Computed values

## K2SrTa2O7 (I4/mmm)
r2SCAN+rVV10 results
net moment: 0.00 μB/formula unit

## Ti₄MoCo₅ (P4/mmm, no. 123)
r2SCAN meta-GGA results
total magnetic moment: 6.18 μB/formula unit

## UFe₂Si₂ (I4/mmm, no. 139)
r2SCAN meta-GGA results
magnetic moment: 2.17 μB/formula unit

## LaSc₃Te₆ (C2/m, no. 12)
HSE06 hybrid DFT results
magnetic moment per formula unit: 0.00 μB

## Y₄AlBi (F-43m, no. 216)
r2SCAN meta-GGA results
total spin moment per formula unit: 0.67 μB

## Fe₅RhNi₂ (I4/mmm, no. 139)
DFT (PBEsol) results
remark: another spin order may be lower
total spin moment: 14.00 μB/formula unit

## cementite (triiron carbide)
revTPSS results
net magnetic moment per formula unit: 5.73 μB

## TiHf₂VO₈ (C222, no. 21)
DFT-LDA results
remark: another spin order may be lower
total spin moment: 0.98 μB per formula unit

## Mg₆As (P2₁/m, no. 11)
r2SCAN meta-GGA results
net magnetic moment per formula unit: 0.00 μB

## Rb₂MgNiF₆ (R-3m, no. 166)
r2SCAN meta-GGA results
remark: another spin order may be lower
net magnetic moment per formula unit: 2.0 μB

## TiCoB₄ (Pbam, no. 55)
r2SCAN meta-GGA results
total magnetic moment: 0.00 μB/formula unit

## NiAgSn₂ (P-3m1, no. 164)
r2SCAN meta-GGA results
total spin moment per formula unit: 0.00 μB

## Ca₂₄Co₅TiO₃₆ (P-3, no. 147)
r2SCAN+U results
remark: the magnetic order is undecided
magnetic moment per formula unit: 1.00 μB

## Fe2Co3Ga (Cmmm)
r2SCAN-L results
remark: another spin order may be lower
total magnetic moment: 9.85 μB per formula unit

## Rb₂PuTa₂O₇ (I4/mmm, no. 139)
r2SCAN meta-GGA results
total magnetic moment: 5.42 μB/formula unit

## U₃Fe₃Sb₄ (I-43d, no. 220)
r2SCAN meta-GGA results
net magnetic moment per formula unit: 0.00 μB

## RaSiP₂ (C2/c, no. 15)
r2SCANh results
total spin moment: 0.00 μB/formula unit

## TiFeCo₄Sn₂ (P4/mmm, no. 123)
r2SCAN meta-GGA results
remark: the magnetic order is undecided
total spin moment per formula unit: 8.0 μB

## CaZn₄O₅ (P3m1, no. 156)
r2SCAN meta-GGA results
total spin moment: 0.00 μB per formula unit

## Na₄Ti₃O₆ (R-3m, no. 166)
r2SCAN meta-GGA results
remark: the magnetic order is undecided
magnetic moment: 0.98 μB/formula unit

## MnCo₂Ir₆ (Cmcm, no. 63)
r2SCAN meta-GGA results
total magnetic moment: 0.65 μB per formula unit

## orthorhombic bismuth chromite
r2SCAN+U results
total spin moment per formula unit: 0.00 μB

## YCoSn (Pnma)
r2SCAN meta-GGA results
magnetic moment: 0.00 μB per formula unit

## Na₂PaPuSe₄ (P2/m, no. 10)
r2SCAN+rVV10 results
net magnetic moment per formula unit: 7.00 μB

## ZnCo3C (Pm-3m)
SCAN results
remark: other calculations of this phase find no net moment
net magnetic moment per formula unit: 4.32 μB

## AgAu2Zn (Pmmn)
r2SCAN meta-GGA results
total magnetic moment: 0.00 μB/formula unit

## Sc4O4SeS (Pmmn)
r2SCAN+rVV10 results
magnetic moment per formula unit: 0.00 μB

## inverse spinel cobalt ferrite (Imma, no. 74)
B3LYP results
total magnetic moment per formula unit: 3.00 μB

## Mn3Co4Ga (I4/mmm)
v2-sregTM results
total spin moment per formula unit: 12.05 μB

## orthorhombic perovskite strontium zirconium trioxide (Pnma, no. 62)
HSE06 hybrid DFT results
total magnetic moment: 0.00 μB/formula unit

## P₂S₈ (Cc, no. 9)
r2SCAN+D4 results
magnetic moment: 0.00 μB/formula unit

## Ta₃FeCo₇Sn (R3m, no. 160)
r2SCAN meta-GGA results
remark: another spin order may be lower
magnetic moment: 10.95 μB/formula unit